Calculated properties

crystal, symmetry, theory, result, measured
Cd₆Si₆O₁₇(OH)₂, P1̄, DFT-r2SCAN, energy above hull 1 meV/atom; cohesive energy 5.06 eV/atom; density 4.47 g/cm³, -
PbHgGa₂I₈, C2/m, r2SCAN+rVV10, energy above hull 67 meV/atom; cohesive energy 2.28 eV/atom; density 5.11 g/cm³; formation energy with spin-orbit coupling -0.451 eV/atom, -
glaserite-type K₃LuV₂O₈, -, DFT-r2SCAN, energy above hull 0.0 meV/atom; cohesive energy 5.58 eV/atom; density 3.89 g/cm³, -
CeAl4C4, I4/m, DFT-r2SCAN, energy above hull 20 meV/atom; cohesive energy 5.72 eV/atom; density 4.44 g/cm³, -
Ac₆AsP₅, C2/m, r2SCAN+rVV10, energy above hull 1 meV/atom; cohesive energy 5.40 eV/atom; density 7.01 g/cm³; formation energy with spin-orbit coupling -1.748 eV/atom, -
C₆H₂Cl₃NO₂, P1̄, r2SCAN+rVV10, energy above hull 405 meV/atom; cohesive energy 4.78 eV/atom; density 1.94 g/cm³, -
C₁₉H₁₅NOS₂, P2₁, r2SCAN+rVV10, energy above hull 183 meV/atom; cohesive energy 5.18 eV/atom; density 1.45 g/cm³, -
SrCuScTeSe₂, Cmcm, r2SCAN+rVV10, energy above hull 51 meV/atom; cohesive energy 4.58 eV/atom; density 5.41 g/cm³; formation energy with spin-orbit coupling -1.538 eV/atom, -
C15H16BrNO5, P-1, r2SCAN+rVV10, energy above hull 335 meV/atom; cohesive energy 4.76 eV/atom; density 1.64 g/cm³, -
C₄H₃N₃O₄Zn, Pca2₁, r2SCAN+rVV10, energy above hull 388 meV/atom; cohesive energy 4.78 eV/atom; density 2.18 g/cm³, -
RbCe₂AgSe₄, Cmcm, r2SCAN+rVV10, energy above hull 0.0 meV/atom; cohesive energy 4.68 eV/atom; density 5.56 g/cm³, -
Rb7H5S, Cmcm, r2SCAN+rVV10, energy above hull 22 meV/atom; cohesive energy 2.06 eV/atom; density 2.83 g/cm³, -
ThRhBi, F-43m, r2SCAN+rVV10, energy above hull 0.0 meV/atom; cohesive energy 5.87 eV/atom; density 11.68 g/cm³; formation energy with spin-orbit coupling -0.936 eV/atom, -
SrPbBi₂TiNb₂O₁₂, I4mm, DFT-r2SCAN, energy above hull 25 meV/atom; cohesive energy 5.68 eV/atom; density 7.60 g/cm³; formation energy with spin-orbit coupling -2.414 eV/atom, -
Cs₃HgMn₂Br₉, R3m, r2SCAN+U+rVV10, energy above hull 11 meV/atom; density 4.82 g/cm³; formation energy with spin-orbit coupling -1.475 eV/atom, -
Ca₄Te₃Se, Cmmm, r2SCAN+rVV10, energy above hull 21 meV/atom; cohesive energy 4.39 eV/atom; density 4.25 g/cm³; formation energy with spin-orbit coupling -2.000 eV/atom, -
KInZrBr₆, P3̄1c, r2SCAN+rVV10, energy above hull 51 meV/atom; cohesive energy 3.53 eV/atom; density 3.74 g/cm³, -
Na₂Cu₂PoO₆, C2/m, r2SCAN+U, energy above hull 10 meV/atom; density 5.55 g/cm³; formation energy with spin-orbit coupling -1.106 eV/atom, -
C₁₀H₁₈BF₃NO₃PS, P1̄, r2SCAN+rVV10, energy above hull 293 meV/atom; cohesive energy 4.38 eV/atom; density 1.53 g/cm³, -
K₂MnCr₂S₆, C2/m, DFT-r2SCAN, energy above hull 3 meV/atom; cohesive energy 3.86 eV/atom; density 3.01 g/cm³, -
Fr₂PuI₆, Fm3̄m, r2SCAN+U, energy above hull 0.0 meV/atom; density 5.46 g/cm³, -
Ba₂Bi₂CuMgF₁₄, C2/c, r2SCAN+U, energy above hull 64 meV/atom; density 5.75 g/cm³; formation energy with spin-orbit coupling -3.075 eV/atom, -
Cs₂Cu₃IrF₁₂, R3̄m, r2SCAN+U, energy above hull 2 meV/atom; density 5.00 g/cm³; formation energy with spin-orbit coupling -2.182 eV/atom, -
KTl₂GaF₆, Fm3̄m, DFT-r2SCAN, energy above hull 9 meV/atom; cohesive energy 3.91 eV/atom; density 6.20 g/cm³; formation energy with spin-orbit coupling -2.558 eV/atom, -
FrHgF3, Pm-3m, DFT-r2SCAN, energy above hull 0.0 meV/atom; density 8.12 g/cm³; formation energy with spin-orbit coupling -2.159 eV/atom, -
Ca₃Ga₃N₅, P1̄, DFT-r2SCAN, energy above hull 35 meV/atom; cohesive energy 4.36 eV/atom; density 4.37 g/cm³, -
Y₂BiNpO₈, Cmmm, DFT-r2SCAN, energy above hull 81 meV/atom; cohesive energy 6.01 eV/atom; density 7.02 g/cm³; formation energy with spin-orbit coupling -2.860 eV/atom, -
Cs₃Ga₂As₃, P2₁/m, r2SCAN+rVV10, energy above hull 4 meV/atom; cohesive energy 2.82 eV/atom; density 4.97 g/cm³, -
Fr₂NpBr₆, Fm3̄m, r2SCAN+rVV10, energy above hull 0.0 meV/atom; density 5.69 g/cm³; formation energy with spin-orbit coupling -1.914 eV/atom, -
Na₆Be₂O₅, P4₂/mnm, DFT-r2SCAN, energy above hull 0.0 meV/atom; cohesive energy 4.10 eV/atom; density 2.43 g/cm³, Na6Be2O5 (tetragonal): density = 2.38 g/cm³
Sr₅Ge₂Te₂, Cmce, r2SCAN+rVV10, energy above hull 0.0 meV/atom; cohesive energy 3.85 eV/atom; density 4.74 g/cm³; formation energy with spin-orbit coupling -1.312 eV/atom, -
Rb3Mn2Cl4F3, Imm2, r2SCAN+U, energy above hull 34 meV/atom; density 3.36 g/cm³, -